MgSiO3 post-perovskite, at 600 kelvin / r2SCAN / κ-weighted median phonon group velocity for transport along the most conductive direction: 4.4 km/s / median relaxation time τ of the heat carriers in the direction of maximum thermal conductivity: 0.62 ps
MgGeO3 (space group P21/m), at 300 kelvin / r2SCAN+rVV10 / median heat-carrier speed in the least thermally conductive direction: 1.7 km/s / median lifetime of heat-carrying phonons along the direction of lowest thermal conductivity: 9.9 ps
La3O4Br (space group Cmcm), at 300 kelvin / r2SCAN / median heat-carrier speed in the least thermally conductive direction: 1.5 km/s / median lifetime of heat-carrying phonons along the direction of lowest thermal conductivity: 9.5 ps
Pb2CdO2Br2 (space group C2/m), at 600 kelvin / r2SCAN+rVV10 / median heat-carrier speed in the least thermally conductive direction: 1.1 km/s / median lifetime of heat-carrying phonons along the direction of lowest thermal conductivity: 14 ps
KSn4(PO4)3 (space group R3c), at 300 kelvin / r2SCAN / median velocity of the phonons responsible for heat conduction: 1.6 km/s
CsDyZnTe3 (space group Cmcm), at 300 K / r2SCAN+rVV10 / median heat-carrier speed in the least thermally conductive direction: 0.70 km/s / median lifetime of heat-carrying phonons along the direction of lowest thermal conductivity: 15 ps
copper fluoride Cu2F5 (space group C2/c), at 300 kelvin / r2SCAN / κ-weighted median phonon group velocity for transport along the most conductive direction: 2.4 km/s / median relaxation time τ of the heat carriers in the direction of maximum thermal conductivity: 6.0 ps